r2SCAN+U gives Ba2CaAg2CuF14 (space group C2/c) a total magnetization of 0.00 μB per formula unit.
r²SCAN predicts that Fe5Co6Ga (space group Immm) has a total magnetization of 24.72 μB per formula unit.
GGA-PBEsol gives BaCaMn2O6 (barium calcium manganese oxide) (space group P4/mmm) (remark: not the ground state) a total magnetization of 6.0 μB per formula unit.
GGA-PBE predicts that L12 Fe3Pt (space group Pm-3m) has a total magnetization of 8.51 μB per formula unit.
HSE gives Ba2CdH6 (barium cadmium hydride) (space group I4/mmm) a total magnetization of 0.00 μB per formula unit.
HSE gives CdInBr3 (space group Pnma) a total magnetization of 0.00 μB per formula unit.
RPBE predicts that Bi2RuFeO6 (bismuth ruthenium iron oxide) (space group R3) (remark: another spin order may be lower) has a total magnetization of 3.98 μB per formula unit.
HSE03 gives La2Mn2O3Se2 (space group I4/mmm) a total magnetization of 0.00 μB per formula unit.
HSE gives LuCu5S4 (space group R3m) a total magnetization of 0.00 μB per formula unit.
GGA-PBEsol gives Ru2TaGe (space group Fm-3m) a total magnetization of 0.00 μB per formula unit.
r²SCAN gives PtCu24Al7 intermetallic (space group Imm2) a total magnetization of 0.00 μB per formula unit.
r²SCAN gives LiB2O2N (space group I-4m2) a total magnetization of 0.00 μB per formula unit.
r²SCAN predicts that LaNbN2 (lanthanum niobium nitride) (space group R-3m) has a total magnetization of 0.00 μB per formula unit.
HSE gives CoF3 (cobalt fluoride) (space group R-3c) a total magnetization of 0.00 μB per formula unit.
r²SCAN gives HfZnPN (space group R-3m) a total magnetization of 0.00 μB per formula unit.
HSE03 gives VSnTeS2Se (space group Cm) (remark: another spin order may be lower) a total magnetization of 1.42 μB per formula unit.
r²SCAN predicts that BaCu2Si (barium copper silicide) (space group Pmmn) has a total magnetization of 0.00 μB per formula unit.
r2SCAN+rVV10 predicts that Li4TlSbO6 (space group C2/m) has a total magnetization of 0.00 μB per formula unit.
GGA-PBE gives MnPtBi (space group F-43m) a total magnetization of 4.15 μB per formula unit.
r²SCAN gives BaTi5Al3 intermetallic (space group P4/mmm) (remark: the magnetic order is undecided) a total magnetization of 0.00 μB per formula unit.
GGA-PBEsol predicts that K4(CO3)(O2) (space group P-1) has a total magnetization of 0.00 μB per formula unit.
DFT-LDA gives Sn2VTe3S2Se (space group P3m1) (remark: another spin order may be lower) a total magnetization of 1.20 μB per formula unit.
OFR2 gives V2S3Te (space group P3m1) (remark: another spin order may be lower) a total magnetization of 2.29 μB per formula unit.
r²SCAN gives LiAg3 (space group Pm-3m) a total magnetization of 0.00 μB per formula unit.